Computed values

Mg2TeSe in P3m1 / r²SCAN+rVV10 / computed non-polar reference's band gap: 1.74 eV